Task: estimate the r²SCAN result for Nb3V3Sb2 (space group R32).
Answer: stiffness coefficient c11 284 GPa, stiffness coefficient c12 121 GPa, stiffness coefficient c13 133 GPa, stiffness coefficient c33 278 GPa, stiffness coefficient c44 97.8 GPa and stiffness coefficient c14 22.3 GPa

Task: estimate the r²SCAN result for Sc3PtGa5 (space group P-62m).
Answer: superconducting critical temperature T_c at μ* = 0.10 0.00 K and superconducting critical temperature T_c at μ* = 0.16 0.00 K

Q: What does r²SCAN give for CrNi5Cu2 (space group I4/mmm)?
A: The ΔH_f is 0.04 eV/atom.

Q: What does r²SCAN give for La2Ni3Zn5 (space group P-4m2)?
A: The volume-normalised absorption cross-section of a small spherical particle in water over 400–700 nm is 18 μm²/μm³ and the volume-normalised absorption cross-section of a small spherical particle in water over 700–1350 nm is 4.1 μm²/μm³.

Task: estimate the HSE result for substitutional B on the Si site in a-La2Si2O7 (mean across sites) (remark: this method failed its lab check; a learned potential made the glass).
Answer: transition level ε(0/-) measured from the VBM 1.24 eV and transition level ε(0/-) measured down from the CBM 4.59 eV

Task: estimate the HISS result for a (1 1 0)-oriented Mn2AlSi surface (space group P4/mmm) (8.1 Å thick).
Answer: magnetization M 1.74 μ_B/atom

Q: What does WC give for Zr2InAl (space group I-4m2)?
A: The atomic volume is 20.5 Å³/atom.

Q: What does r²SCAN + SOC give for p-type transport in Ba4ZrN4 (space group P-1) (remark: The undoped crystal's own electrons and holes change the coefficient by 10 μV/K or more up to 10¹⁸ per cm³ at 900 K, and the second set's often at heavier doping and lower temperature too. Those values hang on the gap, and on giving electrons and holes the same relaxation time. r2SCAN usually makes a gap too narrow)?
A: The S at carrier concentration 1e+18 cm⁻³ and T = 300 K is 548 uV/K, the S at carrier concentration 1e+19 cm⁻³ and T = 300 K is 351 uV/K, the S at carrier concentration 1e+20 cm⁻³ and T = 300 K is 171 uV/K and the S at carrier concentration 1e+21 cm⁻³ and T = 300 K is 60 uV/K.

Task: estimate the HSE result for a randomly substituted solid solution of BiV0.75As0.25O4 (space group I4_1/a).
Answer: calculated electronic band gap E_g with SOC included 3.36 eV, calculated lowest direct bandgap 3.55 eV, calculated bandgap bowing coefficient b 0.81 eV and band gap bowing with SOC 0.34 eV

Q: What does r²SCAN+U give for CsPb2CeCl8 (space group P2/m)?
A: The atomic volume is 35.1 Å³/atom.

Q: What does r²SCAN give for Mg4Au3Zn (space group P4/mmm)?
A: The maximum ρλ over the transport axes is 10.5 ×10⁻¹⁶ Ω m².

Q: What does r²SCAN+rVV10 give for Y3InO (space group P-1)?
A: The cohesion energy is 5.25 eV/atom and the volumetric mass density is 5.16 g/cm³.

Q: What does MACE-MPA-0 (machine-learned potential) give for Fe10SnSi (space group C2/m)?
A: The modulus of rigidity (Hill average) is 75.69 GPa, the E_Hill is 198.1 GPa, the highest zone-center phonon frequency of the computed cell is 310.4 1/cm, the ΔH_mix relative to Fe5Sn (Cmmm) and Fe5Si (Cmmm) is 26.77 meV/atom, the Hill-averaged Poisson ratio is 0.309 and the polycrystalline longitudinal sound velocity is 5.875 km/s.

Q: What does GGA-PBEsol give for Hf2Zr2CrN5 (space group Immm) (no spin)?
A: The DOS within ~0.4 eV of E_F is 0.555 states/eV per atom and the energy difference ΔE relative to the ferromagnetically initialised solution is 439.9 meV per Cr atom.

Q: What does r²SCAN and HSE06 give for Sr4BiO7 (space group P21) (remark: signs depend on the cell's orientation)?
A: The piezoelectric coefficient e14 is -0.10 C m⁻², the piezoelectric coefficient e16 is 0.17 C m⁻², the piezoelectric coefficient e21 is -0.24 C m⁻², the piezoelectric coefficient e22 is -0.24 C m⁻², the piezoelectric coefficient e23 is -0.09 C m⁻² and the piezoelectric coefficient e25 is 0.02 C m⁻².

Task: estimate the r²SCAN result for a Zn–Fe defect pair (Zn_Si–Fe_i) in silicon (Si).
Answer: binding energy of the complex (Zn_Si⁻ + Fe_i⁺ -> (Zn_Si–Fe_i)⁰, > 0 is attractive) 1.35 eV and binding energy of the complex (Zn_Si²⁻ + Fe_i⁺ -> (Zn_Si–Fe_i)⁻, > 0 is attractive) 1.31 eV

Q: What does r²SCAN give for Na2Li2NbO4 (space group I4/mmm) (remark: the magnetic order is undecided)?
A: The magnetization M is 0.08 μ_B/atom.

Q: What does r²SCAN give for Ni9Pt2Sb (space group P4/mmm)?
A: The atomic volume is 12.1 Å³/atom.

Task: estimate the r²SCAN+rVV10 result for Cs2RbPb2Cl7 (space group I4/mmm).
Answer: E above hull 49 meV/atom, cohesion energy 3.35 eV/atom, volumetric mass density 3.83 g/cm³ and energy of formation including the spin-orbit interaction -1.815 eV/atom

Q: What does r²SCAN + SOC give for p-type transport in bismuth octaborate (Bi2B8O15) (space group P-1)?
A: The S at carrier concentration 1e+18 cm⁻³ and T = 900 K is 674 uV/K, the S at carrier concentration 1e+19 cm⁻³ and T = 900 K is 475 uV/K, the S at carrier concentration 1e+20 cm⁻³ and T = 900 K is 279 uV/K and the S at carrier concentration 1e+21 cm⁻³ and T = 900 K is 110 uV/K.

Task: estimate the r²SCAN result for RhIr4 (space group R-3m).
Answer: interband imaginary permittivity ε″ at 3 eV 17 and interband imaginary permittivity ε″ at 5 eV 5.2

Q: What does GGA-PBEsol give for Zr2MoSi6 (space group C222)?
A: The lowest q = 0 optical phonon frequency ν_opt (minus sign if imaginary) is 118.8 1/cm, the electron-phonon coupling strength λ is 0.253 and the electron MFP at 300 K is 12.66 nm.

Task: estimate the r²SCAN result for YMg5Rh6 (space group Cmmm) (remark: metallic, and in good metals electrons carry most of the heat).
Answer: bulk modulus divided by modulus of rigidity 2.04, longitudinal acoustic velocity 5.28 km/s, shear sound velocity 2.87 km/s, Debye-averaged speed of sound 3.21 km/s, Debye temperature θ_D 382 K and glass limit of κ_lat 0.98 W m⁻¹ K⁻¹

Q: What does DD-RSH-CAM give for a missing S atom in LaCuTeS (space group P2_1/c) (remark: further charges may be stable)?
A: The transition level ε(2+/+) measured from the VBM is 0.54 eV, the transition level ε(2+/+) measured down from the CBM is 0.55 eV, the transition level ε(+/0) measured from the VBM is 0.77 eV and the transition level ε(+/0) measured down from the CBM is 0.32 eV.

Q: What does r²SCAN give for CdCrPa2O8 (space group I-4)?
A: The E above hull is 75 meV/atom, the cohesion energy is 6.31 eV/atom, the volumetric mass density is 8.28 g/cm³ and the energy of formation including the spin-orbit interaction is -2.985 eV/atom.

Task: estimate the r²SCAN result for NbCoRu2 (space group Amm2).
Answer: DOS(E_F) 1.12 per eV per atom

Task: estimate the r²SCAN result for NiAs-type BaO (space group P63/mmc).
Answer: Ba-site V_zz -12.6 ×10²¹ V/m², asymmetry parameter of the electric field gradient at Ba 0.00, magnitude of e²qQ/h at the Ba site 72.2 MHz, maximum barium nuclear quadrupole resonance (NQR) frequency 36.1 MHz, O-site V_zz -0.107 ×10²¹ V/m² and asymmetry parameter of the electric field gradient at O 0.00

Task: estimate the r²SCAN result for YCuGa (space group P6_3/mmc).
Answer: volume-normalised absorption cross-section of a small spherical particle in water over 400–700 nm 28 μm²/μm³ and volume-normalised absorption cross-section of a small spherical particle in water over 700–1350 nm 6.5 μm²/μm³

Task: estimate the r²SCAN result for Pr3Co4Sn13 (space group Pm-3n).
Answer: atomic volume 22.1 Å³/atom

Q: What does r²SCAN+rVV10 give for amorphous antimony-tellurium (58 at.% Sb and 42 at.% Te) (remark: a learned potential made the glass; this method failed its lab check; its conductivities tend to be low)?
A: The diffuson thermal conductivity (Allen-Feldman) at 300 K is 0.168 W m⁻¹ K⁻¹ and the thermal diffusivity coefficient at 300 K is 0.142 mm²/s.

Task: estimate the r²SCAN+U result for CsVMo2O8 (space group P-3m1).
Answer: magnitude of e²qQ/h at the V site 9.88 MHz, maximum vanadium nuclear quadrupole resonance (NQR) frequency 2.11 MHz, Mo-site V_zz 3.02 ×10²¹ V/m², asymmetry parameter of the electric field gradient at Mo 0.09, magnitude of e²qQ/h at the Mo site 1.61 MHz and maximum molybdenum nuclear quadrupole resonance (NQR) frequency 0.482 MHz

Q: What does r²SCAN+U give for K2Cu2IrO6 (space group R-3m)?
A: The maximum ρλ over the transport axes is 798 ×10⁻¹⁶ Ω m².